First-principles data

Crystal & Symmetry & System & Theory & Remark & Result \\
\hline
monoclinic Fe$_{8}$Co$_{2}$Ge & C2/m, monoclinic & - & r2SCAN & - & number of electrons in occupied 3d states per Fe atom 6.8; occupied Fe 3d band center relative to the Fermi level -2.66 eV; number of electrons in occupied 3d states per Co atom 7.7; occupied Co 3d band center relative to the Fermi level -2.89 eV; number of electrons in occupied 4s states per Ge atom 1.5; occupied Ge 4s band center relative to the Fermi level -9.78 eV \\
triclinic C$_{17}$H$_{17}$ClN$_{2}$O$_{3}$ & P-1, triclinic & point defect v$_\text{H}$, Wyckoff 2i, x = 0.14, y = 0.57, z = 0.31, at equilibrium with the decomposition phases & r2SCAN+rVV10 with HSE06 band edges & further charges may be stable & ΔE$_{f}$(q = +1) with the Fermi energy at the VBM 0.91 eV; ΔE$_{f}$(q = 0) with the Fermi energy at the VBM 1.29 eV \\
orthorhombic BaGa$_{2}$Si$_{4}$ & Fddd, orthorhombic & - & r2SCAN & - & crystallographic density D$_{x}$ 4.14 g/cm3; decomposition energy (negative if stable) 48 meV atom⁻¹; cohesive energy 4.00 eV per atom; N(E$_{F}$) 0.22 per eV per atom \\
monoclinic Li$_{3}$MnRhO$_{6}$ & C2, monoclinic & - & r2SCAN+U & - & number of electrons in occupied 3d states per Mn atom 4.8; centre of gravity of the occupied Mn 3d states with respect to the top of the valence band -4.37 eV; number of electrons in occupied 4d states per Rh atom 6.7; centre of gravity of the occupied Rh 4d states with respect to the top of the valence band -4.25 eV; number of electrons in occupied 2p states per O atom 5.0; centre of gravity of the occupied O 2p states with respect to the top of the valence band -3.23 eV \\
RbCr5S8 & C2/m & - & r2SCAN & - & Rb RMS displacement per axis at 0 K 0.058 Å; Cr RMS displacement per axis at 0 K 0.042 Å; S RMS displacement per axis at 0 K 0.048 Å \\
monoclinic CsTlBeBr$_{4}$ & P2$_{1}$/m, monoclinic & - & r2SCAN+rVV10 & - & E_above_hull 0.0 meV atom⁻¹; cohesive energy 3.27 eV per atom; crystallographic density D$_{x}$ 4.95 g/cm3; SOC-corrected formation energy -1.389 eV per atom \\
α-MgCl2 & R-3m & - & optPBE-vdW & - & lowest ω$_{opt}$(Γ) (< 0 if imaginary) 153.7 cm^-1 \\
tetragonal Pm$_{2}$YSi$_{2}$ & P4/mbm, tetragonal & (211) face & r2SCAN & - & specific surface energy 1.21 J/m^2 \\